compound & space group & theory & result \\
\hline
Sr3InO & C2/c & r²SCAN+rVV10 & field gradient Vzz (In) 8.80 ×10²¹ V/m²; field gradient's asymmetry (In) 0.23; quadrupole coupling size (In) 164 MHz; highest NQR line (In) 27.3 MHz; field gradient Vzz (O) 2.18 ×10²¹ V/m²; field gradient's asymmetry (O) 0.04 \\
AgBr2Cl6 & C2/c, No. 15 & r²SCAN+rVV10 & field gradient Vzz (Ag) -1.11 ×10²¹ V/m²; field gradient's asymmetry (Ag) 0.78; field gradient Vzz (Br) 120 ×10²¹ V/m²; field gradient's asymmetry (Br) 0.19; quadrupole coupling size (Br) 895 MHz; highest NQR line (Br) 450 MHz \\
rubidium platinum oxide RbPt4O8 & R-3m, No. 166 & r²SCAN & field gradient Vzz (Rb) -3.36 ×10²¹ V/m²; field gradient's asymmetry (Rb) 0.00; quadrupole coupling size (Rb) 10.8 MHz; highest NQR line (Rb) 5.42 MHz \\
CuSnSbSe3 & P21/m & r²SCAN+rVV10 & field gradient Vzz (Sb) -2.38 ×10²¹ V/m²; field gradient's asymmetry (Sb) 0.78; quadrupole coupling size (Sb) 31.2 MHz; highest NQR line (Sb) 8.56 MHz \\
rubidium sodium calcium chloride Rb2NaCaCl5 & Cmcm, No. 63 & r²SCAN+rVV10 & field gradient Vzz (Rb) 2.85 ×10²¹ V/m²; field gradient's asymmetry (Rb) 0.94; quadrupole coupling size (Rb) 9.21 MHz; highest NQR line (Rb) 5.23 MHz; field gradient Vzz (Na) 0.39 ×10²¹ V/m²; field gradient's asymmetry (Na) 0.13 \\
Cs2BrF & P4/nmm & r²SCAN+rVV10 & field gradient Vzz (Br) -1.43 ×10²¹ V/m²; field gradient's asymmetry (Br) 0.00; quadrupole coupling size (Br) 10.7 MHz; highest NQR line (Br) 5.33 MHz; field gradient Vzz (F) -0.22 ×10²¹ V/m²; field gradient's asymmetry (F) 0.00 \\
CsNaFe9(PO4)6F2 & P-1 & r²SCAN+U & field gradient Vzz (Cs) -7.14 ×10²¹ V/m²; field gradient's asymmetry (Cs) 0.54; quadrupole coupling size (Cs) 0.592 MHz; highest NQR line (Cs) 0.123 MHz; field gradient Vzz (Na) 0.90 ×10²¹ V/m²; field gradient's asymmetry (Na) 0.78 \\
ordered Mg0.5Zn2.5Pd & Pbam, No. 55 & r²SCAN & field gradient Vzz (Mg) 0.82 ×10²¹ V/m²; field gradient's asymmetry (Mg) 0.06; quadrupole coupling size (Mg) 3.93 MHz; highest NQR line (Mg) 1.18 MHz; field gradient Vzz (Pd) -0.67 ×10²¹ V/m²; field gradient's asymmetry (Pd) 0.45 \\